Calculated properties

Cs₃ScICl₅ [C2/c, no. 15] was studied in derived from HSE06, and from the study of self-trapping (r²SCAN+rVV10, with the carrier's self-interaction removed), where its calculated band gap less the depth of the self-trapped hole's level equals 2.29 eV.